{"formula": "Ti-Ta-Al compound TiTaAl₂", "sg": "Pmmn", "xc": "r2SCAN meta-GGA", "spin polarization of the current (negative for minority spin) [%]": 0.00, "lowest Drude plasma frequency in any crystal direction [eV]": 3.05, "maximum directional plasma frequency ωp,max [eV]": 5.06, "resistivity × mean free path (ρλ) [10⁻¹⁶ Ω m²]": 13.3, "resistivity × electron MFP, best axis [10⁻¹⁶ Ω m²]": 8.3, "(ρλ)_max (worst axis) [10⁻¹⁶ Ω m²]": 21.7}